Computed values

When the (100) facet of Ta₁₃Nb₂ (space group P4₂/mnm, #136) is calculated with PBEsol, the E_surf is 2.84 J m-2. We ran r2SCAN on Pd2Ag2AuIn2 (space group C2/m) and found that its V_zz at the Pd nucleus is -3.26 ×10²¹ V/m², its electric field gradient asymmetry η at the palladium nucleus is 0.32, its Pd quadrupolar coupling constant C_Q (absolute value) is 52.0 MHz, its highest zero-field quadrupole resonance frequency of the Pd nuclei is 15.3 MHz, its V_zz at the Ag nucleus is 2.99 ×10²¹ V/m² and its electric field gradient asymmetry η at the silver nucleus is 0.37. When In₂Ga₃Ge (space group Pm, #6) is calculated with HISS, the calculated bandgap is 0.00 eV. When Mg₂Hg₃SeSTe₃ (space group C222₁, #20) is calculated with GLLB-SC, the harmonic mean of the directional hole effective masses is 0.253 m_0. When Y2RhIrGa4 (space group Amm2) is calculated with r2SCAN, the imaginary part of the dielectric constant due to interband transitions at 3 eV is 12 and the imaginary part of the dielectric constant due to interband transitions at 5 eV is 9.8. We ran r²SCAN with HSE06 band edges on Pr_Y in Y₃GaS₆ (space group Cmc2₁, #36) (4a site (0, 0.1, 0), most favorable growth conditions for the defect) and found that its formation energy with the Fermi level at midgap is 0.13 eV. When hole carriers in HoP₅ (space group P2₁/m, #11) is calculated with HSE06, the peak thermoelectric power factor per relaxation time at room temperature for a thermopower magnitude of 100 μV/K or more is 3.4 ×10¹⁰ W/(m K² s) and the peak thermoelectric power factor per relaxation time at 600 K for a thermopower magnitude of 100 μV/K or more is 16 ×10¹⁰ W/(m K² s). When La₆BiO₁₂ (space group R3̄, #148) is calculated with HSE06, the E_form is -2.92 eV atom⁻¹.